r2SCAN predicts that GaNbSc [P4/nmm] has a number of electrons in occupied 3d states per Sc atom of 1.7, a band center ε_3d − EF of occupied Sc states of -1.41 eV, a number of electrons in occupied 4d states per Nb atom of 4.3, a band center ε_4d − EF of occupied Nb states of -1.70 eV, a number of electrons in occupied 4s states per Ga atom of 1.2 and a band center ε_4s − EF of occupied Ga states of -6.48 eV.
r2SCAN+rVV10 gives BaCl6Sn2 [C2/m] a number of electrons in occupied 5p states per Ba atom of 6.0, a DOS-weighted average of E − E_VBM over occupied Ba 5p states of -11.74 eV, a number of electrons in occupied 5s states per Sn atom of 1.9, a DOS-weighted average of E − E_VBM over occupied Sn 5s states of -4.29 eV, a number of electrons in occupied 5p states per Sn atom of 1.4 and a number of electrons in occupied 3p states per Cl atom of 5.5.
r2SCAN gives La2OSeF2 [R-3m] a number of electrons in occupied 5d states per La atom of 1.2, a DOS-weighted average of E − E_VBM over occupied La 5d states of -3.17 eV, a number of electrons in occupied 4f states per La atom of 0.2, a DOS-weighted average of E − E_VBM over occupied La 4f states of -2.38 eV, a number of electrons in occupied 2p states per O atom of 4.7 and a DOS-weighted average of E − E_VBM over occupied O 2p states of -2.27 eV.
r2SCAN predicts that AgPd2Pt4 [C2/m] has a number of electrons in occupied 4d states per Pd atom of 9.3, a band center ε_4d − EF of occupied Pd states of -2.54 eV, a number of electrons in occupied 5d states per Pt atom of 9.0, a band center ε_5d − EF of occupied Pt states of -3.09 eV, a number of electrons in occupied 4d states per Ag atom of 9.8 and a band center ε_4d − EF of occupied Ag states of -4.31 eV.
r2SCAN predicts that La3PdGa5O14 [P321] has a number of electrons in occupied 5d states per La atom of 1.0, a DOS-weighted average of E − E_VBM over occupied La 5d states of -2.69 eV, a number of electrons in occupied 4f states per La atom of 0.2, a DOS-weighted average of E − E_VBM over occupied La 4f states of -1.89 eV, a number of electrons in occupied 4d states per Pd atom of 7.9 and a DOS-weighted average of E − E_VBM over occupied Pd 4d states of -3.31 eV.
r2SCAN+rVV10 predicts that C3H4N6O2 [P21/c] has a number of electrons in occupied 2p states per C atom of 2.6, a DOS-weighted average of E − E_VBM over occupied C 2p states of -5.48 eV, a number of electrons in occupied 1s states per H atom of 0.7, a DOS-weighted average of E − E_VBM over occupied H 1s states of -5.30 eV, a number of electrons in occupied 2p states per O atom of 4.4 and a DOS-weighted average of E − E_VBM over occupied O 2p states of -3.25 eV.
r2SCAN+rVV10 predicts that KBiZn2Cl8 [R-3] has a number of electrons in occupied 3p states per K atom of 6.0, a DOS-weighted average of E − E_VBM over occupied K 3p states of -12.00 eV, a number of electrons in occupied 6s states per Bi atom of 2.0, a DOS-weighted average of E − E_VBM over occupied Bi 6s states of -9.27 eV, a number of electrons in occupied 6p states per Bi atom of 1.8 and a number of electrons in occupied 3d states per Zn atom of 10.
r2SCAN+rVV10 predicts that C6H4O4N2·2H2O [P-1] has a number of electrons in occupied 2p states per C atom of 2.3, a DOS-weighted average of E − E_VBM over occupied C 2p states of -5.35 eV, a number of electrons in occupied 1s states per H atom of 0.5, a DOS-weighted average of E − E_VBM over occupied H 1s states of -6.53 eV, a number of electrons in occupied 2p states per O atom of 4.8 and a DOS-weighted average of E − E_VBM over occupied O 2p states of -3.44 eV.
r2SCAN+rVV10 predicts that C14H7ClN4O5 [P-1] has a number of electrons in occupied 2p states per C atom of 2.6, a DOS-weighted average of E − E_VBM over occupied C 2p states of -4.78 eV, a number of electrons in occupied 1s states per H atom of 0.6, a DOS-weighted average of E − E_VBM over occupied H 1s states of -5.80 eV, a number of electrons in occupied 2p states per O atom of 4.4 and a DOS-weighted average of E − E_VBM over occupied O 2p states of -3.33 eV.
r2SCAN predicts that Ga5NbRh4 [P4/mmm] has a number of electrons in occupied 4p states per Ga atom of 2.0 and a band center ε_4p − EF of occupied Ga states of -4.62 eV.
r2SCAN gives AgCu3Ga4Y2 [P-4m2] a number of electrons in occupied 4s states per Ga atom of 1.2, a band center ε_4s − EF of occupied Ga states of -6.68 eV, a number of electrons in occupied 4p states per Ga atom of 2.6 and a band center ε_4p − EF of occupied Ga states of -2.81 eV.
r2SCAN+rVV10 gives C16H10CdN6S2 [P-1] a number of electrons in occupied 4d states per Cd atom of 10, a DOS-weighted average of E − E_VBM over occupied Cd 4d states of -6.73 eV, a number of electrons in occupied 2p states per C atom of 2.7, a DOS-weighted average of E − E_VBM over occupied C 2p states of -4.84 eV, a number of electrons in occupied 2p states per N atom of 3.5 and a DOS-weighted average of E − E_VBM over occupied N 2p states of -3.73 eV.
r2SCAN+rVV10 gives C32H24N2O2 [P-1] a number of electrons in occupied 2p states per N atom of 3.6 and a DOS-weighted average of E − E_VBM over occupied N 2p states of -3.83 eV.
r2SCAN predicts that MnPt7Sb2 [I4/mmm] has a number of electrons in occupied 5p states per Sb atom of 3.2 and a band center ε_5p − EF of occupied Sb states of -4.87 eV.
r2SCAN predicts that Gd2VO4(PO4) [I-4m2] has a number of electrons in occupied 3p states per P atom of 1.0, a DOS-weighted average of E − E_VBM over occupied P 3p states of -4.77 eV, a number of electrons in occupied 2p states per O atom of 4.9 and a DOS-weighted average of E − E_VBM over occupied O 2p states of -2.28 eV.
r2SCAN predicts that C2LaLiO6 [C2/c] has a number of electrons in occupied 5d states per La atom of 1.1, a DOS-weighted average of E − E_VBM over occupied La 5d states of -3.78 eV, a number of electrons in occupied 4f states per La atom of 0.2, a DOS-weighted average of E − E_VBM over occupied La 4f states of -2.27 eV, a number of electrons in occupied 2p states per C atom of 1.4 and a DOS-weighted average of E − E_VBM over occupied C 2p states of -5.82 eV.